Ta$_{48}$Ge$_{15}$Sb in P1 | DFT-r2SCAN | magnetic moment 0.00 μB per formula unit
GdYN2 in P4/mmm | DFT-PBEsol (remark: another spin order may be lower) | magnetic moment 7.00 μB per formula unit
chromatite (calcium chromate) | r2SCAN+rVV10 | net magnetisation 0.00 μB per formula unit
YScS$_{2}$ in P$\bar{6}$m2 | DFT-r2SCAN | net magnetisation 0.00 μB per formula unit
LiCaCu$_{2}$P$_{2}$ in P$\bar{3}$m1 | DFT-r2SCAN | net moment per formula unit 0.00 μB
Li$_{2}$ZnZrO$_{4}$ in Imm2 | DFT-r2SCAN | total magnetic moment 0.00 μB per formula unit
MnGaB in Cmcm | DFT-r2SCAN (remark: the magnetic order is undecided) | magnetic moment 2.11 μB/formula unit
NaLiMn3O7 in Fmmm | PBE+U (remark: another spin order may be lower) | total spin moment 9.0 μB/formula unit
HfAs in Fm$\bar{3}$m | DFT-PBE | net magnetic moment 0.00 μB per formula unit
Ce$_{2}$Be$_{17}$ in R$\bar{3}$m | DFT-r2SCAN | net moment 0.00 μB/formula unit
Au$_{2}$Cd$_{2}$Pb in I4/mmm | DFT-r2SCAN | total magnetic moment 0.00 μB/formula unit
Y3Sn in Pm-3m | DFT-r2SCAN | total magnetic moment 2.47 μB per formula unit
Sr3MnFeO7 in Cmmm | DFT-HSE06 (remark: another spin order may be lower) | magnetic moment 7.00 μB per formula unit
Ag$_{2}$HgSiTe$_{4}$ in I$\bar{4}$ | DFT-r2SCAN | total magnetic moment 0.00 μB per formula unit
Zr3I5Cl in P21/m | r2SCAN+rVV10 | total magnetization per formula unit 0.00 μ_B
Ti$_{2}$Cl$_{3}$I$_{3}$ in Pm | DFT-r2SCAN | magnetic moment 0.00 μB/formula unit
Ni$_{2}$MnIn in Fm$\bar{3}$m | optB86b-vdW | total magnetic moment 4.2 μB/formula unit
NaMn4N4 in I4/m | DFT-r2SCAN | net moment 0.00 μB/formula unit
CaZr$_{3}$N$_{4}$ in Pm$\bar{3}$m | DFT-r2SCAN | total spin moment per formula unit 0.00 μB
Al$_{6}$Ge$_{5}$ in R$\bar{3}$c | DFT-r2SCAN | net magnetic moment 0.00 μB per formula unit
Zr$_{4}$NiCu in Cmmm | DFT-r2SCAN | magnetic moment 0.00 μB per formula unit
Na$_{5}$Hf$_{3}$Ti$_{4}$Te$_{14}$ in R$\bar{3}$m | DFT-r2SCAN (remark: the magnetic order is undecided) | magnetic moment 4.12 μB per formula unit
CaZn2As2 in P-3m1 | DFT-HSE06 | total spin moment per formula unit 0.00 μB
BiSbTe$_{3}$ in R3m | rev-vdW-DF2 | net moment per formula unit 0.00 μB
Zr$_{2}$Fe$_{3}$Si in P6$_{3}$/mmc | r2SCAN+rVV10 | magnetic moment per formula unit 4.40 μB
KNi$_{2}$S$_{3}$ in P$\bar{3}$m1 | DFT-r2SCAN | magnetic moment 0.00 μB per formula unit
cubic cobalt diselenide in Pa$\bar{3}$ | BLYP | net magnetic moment 1.0 μB per formula unit
VMnCo$_{2}$ in Fm$\bar{3}$m | DFT-r2SCAN | magnetic moment 5.9 μB per formula unit
Gd$_{2}$AlGe$_{2}$ in Immm | DFT-r2SCAN | total magnetic moment 14.77 μB/formula unit
CoSc$_{2}$VN$_{4}$ in Cmcm | DFT-r2SCAN | net magnetisation 0.53 μB per formula unit
RaPd$_{2}$Ge in R$\bar{3}$m | DFT-r2SCAN | magnetic moment per formula unit 0.00 μB
Ti$_{2}$MnPt$_{2}$CuSn$_{2}$ in P$\bar{4}$m2 | rev-vdW-DF2 (remark: another spin order may be lower) | total spin moment 1.63 μB per formula unit